DFT results

[r2SCAN] ordered W0.5Mo0.5S2, neutral S antisite on the W site (S_W) in a sheet, supercell of 24 atoms: VBM depth below vacuum = 5.70 eV
[r2SCAN+rVV10] chalcopyrite LiGaTe2 (I-42d): κ_L along a at 300 K (BTE, r2SCAN) = 5.33 W m⁻¹ K⁻¹, lattice thermal cond. κ_latt ∥ b (T = 300 K, r2SCAN, Boltzmann eq.) = 5.33 W m⁻¹ K⁻¹, phonon thermal conductivity along the c axis at 300 K from r2SCAN Boltzmann transport calculations = 7.26 W m⁻¹ K⁻¹, mean free path above which phonons carry half of the heat at 300 K (Boltzmann transport, r²SCAN) = 105.8 nm, r2SCAN-BTE orientationally averaged lattice thermal conductivity at 300 K in the isotopically pure limit = 6.16 W m⁻¹ K⁻¹, four-phonon contribution to the total scattering rate of heat-carrying phonons at 300 K (BTE, r2SCAN) = 19.5 %
[r2SCAN] La2CoIr (Amm2): highest spin moment in any atom-centred sphere = 1.60 μ_B
[HSE06] Pd2CuSn (P4/mmm): elastic Debye temperature θ_D = 288.6 K
[r2SCAN] MnFe2Al2 (I4mm): spin-spiral energy gain over the lowest collinear state = 0.0 meV per magnetic atom, magnitude of the spin-spiral wave vector q = 0 ° per nm, deviation from collinearity of the nearest mutually rotated spins in the spin spiral = 0.00 °, portion of the energy cost of twisting the magnetic order offset by frustrated couplings = 45 %
[r2SCAN+U] Ca16YCu31O64 (P1): energy above the convex hull of competing phases = 16 meV/atom
[r2SCAN] SrPt3Al2 (P6/mmm), (0001) facet, terminated by a half layer of SrAl2 over 3 Pt: workfunction = 3.47 eV
[r2SCAN] YSc2Zn3 (P4/mmm): Bader partial charge averaged over Y sites = 1.46 e, Bader partial charge averaged over Sc sites = 1.45 e, Bader partial charge averaged over Zn sites = -1.45 e
[optPBE-vdW] InAl3PSb3 (R3m), -3% uniaxial deformation along [11-20]: softest optical mode frequency at q = 0 (negative if unstable) = 37.75 1/cm
[r2SCAN] CoRh (P-6m2): elastic tensor component C11 = 400 GPa, elastic tensor component C12 = 170 GPa, elastic tensor component C13 = 150 GPa, elastic tensor component C33 = 444 GPa, elastic tensor component C44 = 98.9 GPa
[r2SCAN] Bi2MgO5 (Cmcm) (remark: metallic, and in good metals electrons carry most of the heat): Pugh's ductility index (B/G) = 2.63, longitudinal sound velocity v_L = 4.77 km s⁻¹, shear-wave speed c_s = 2.40 km s⁻¹, average acoustic velocity = 2.69 km s⁻¹, θ_Debye = 321 K, κ_L,min = 0.86 W m⁻¹ K⁻¹
[r2SCAN] Ca3As2O6 (P2_1/c): E_f = -2.48 eV/atom
[r2SCAN] α-spodumene (LiAlSi2O6), at T = 300 K: lattice thermal conductivity κ_L of an individual 100 nm crystallite along the a axis = 3.1 W m⁻¹ K⁻¹, grain-interior phonon thermal conductivity parallel to b at 100 nm grain size = 3.2 W m⁻¹ K⁻¹, single-grain lattice thermal conductivity κ_l (c axis, 100 nm grain) = 5.3 W m⁻¹ K⁻¹
[r2SCAN, against HSE06's band edges] La2Pd3O9 (I23), N on the O site (N_O): donor depth below E_c = 1.51 eV, acceptor energy level E_A measured from the top of the valence band = 2.33 eV, trap depth of the deepest defect level, relative to the nearest band edge = 1.39 eV
[r2SCAN+rVV10] C15H13N5O2 (Pc): conduction-band effective mass = 4.70 m_e
[HISS+SOC] WPtCu (P4/nmm), (110) plane strained biaxially by +1%: DOS within ~0.2 eV of E_F = 0.294 states/eV per atom, ΔE vs. the undeformed cell = 2.178 meV/atom, average in-plane stress (tensile positive) = 2.461 GPa
[r2SCAN] YScPt2 (P4/mmm): 4d orbital population per Y atom (occupied states) = 2.1, Y 4d-band center vs. E_F (occupied states) = -3.08 eV, 3d orbital population per Sc atom (occupied states) = 1.8, Sc 3d-band center vs. E_F (occupied states) = -3.05 eV, 5d orbital population per Pt atom (occupied states) = 9.0, Pt 5d-band center vs. E_F (occupied states) = -3.65 eV
[r2SCAN+SOC] C4H4CdN10 (Pbcn): valence-band spin splitting = 0.00 meV, VB spin-splitting coefficient α = 0.00 eV Å, SOC-induced conduction-band spin splitting = 0.00 meV, conduction band spin splitting parameter α_c = 0.00 eV Å
[r2SCAN] Zr4BiAsP2 (P-6m2): first-neighbor distance r(Zr–P) = 2.59 Å, first-neighbor distance r(Zr–As) = 2.81 Å, first-neighbor distance r(Zr–Bi) = 3.03 Å
[r2SCAN] UReB4 (P2/m): net magnetization = 0.00 Bohr magnetons per atom
[HSE06] monoclinic HfO2 (P21/c), Ca on Hf's site next to Zr on Hf's site (remark: the host may rearrange around Ca_Hf–Zr_Hf(0)): (0/2-) level relative to the valence band maximum = 1.21 eV, (0/2-) level's depth below the conduction band minimum = 4.48 eV
[r2SCAN] AuZnGa (F-43m): first-neighbor distance r(Au–Ga) = 2.61 Å, first-neighbor distance r(Au–Zn) = 2.61 Å
[r2SCAN] Mg2PtGe (P63/mmc): Bader volume averaged over Mg sites = 6.3 Å³, Bader volume averaged over Pt sites = 35.7 Å³, Bader volume averaged over Ge sites = 22.1 Å³
[r2SCAN+rVV10] CsNaGa2I8 (R-3): Cs-site V_zz = -0.65 ×10²¹ V/m², EFG asymmetry parameter η at the Cs site = 0.00, Cs quadrupolar coupling magnitude = 0.054 MHz, highest zero-field quadrupole resonance frequency of the Cs nuclei = 0.012 MHz, Na-site V_zz = -0.069 ×10²¹ V/m², EFG asymmetry parameter η at the Na site = 0.00
[r2SCAN] FeNi4 (I4/m): net magnetization = 1.14 Bohr magnetons per atom [experiment: Ni0.8Fe0.2 (alloy, Fm-3m): saturation moment per atom 1 μB]
[r2SCAN+rVV10] Cu2BeSiTe4 (I-42m), at T = 600 K: frequency below which phonons contribute 50% of κ_L in 100 nm grains = 52 1/cm, frequency below which phonons contribute 90% of κ_L in 100 nm grains = 91 1/cm
[r2SCAN+rVV10] Co(0001) on YOF(0001) (rhombohedral oxyfluoride structure) (remark: this method failed a lab check: a work of adhesion's change between two substrates): interfacial work of separation = 0.53 J/m², work of adhesion (capped at twice the metal surface energy) = 0.53 J/m², contact angle (CA) = 143 °
[r2SCAN] AlB2-type gadolinium diboride: D(E_F) = 0.42 per eV per atom
[r2SCAN] Zn2PtO4 (P4_322): upper limit of the phonon spectrum = 659 1/cm, ω_LO,max at Γ = 656 1/cm, mean vibrational frequency = 354 1/cm, first-moment Debye temperature = 680 K, maximum phonon gap = 19 1/cm, vibrational zero-point energy = 65.9 meV/atom
[r2SCAN] aluminum metaphosphate (Cc): effective mass of holes at 16° to the bc-plane normal = 2.4 m_e, b-axis hole effective mass = 5.0 m_e, hole eff. mass (16° from c) = 20 m_e
[r2SCAN+rVV10] SrLa2SnN (P4/mmm): real part of the dielectric constant at a wavelength of 633 nm = 7.7, absorptive part ε_2 of the complex permittivity for 633 nm light = 11
[r2SCAN] PdAlO2 (R-3m): E_f = -2.23 eV/atom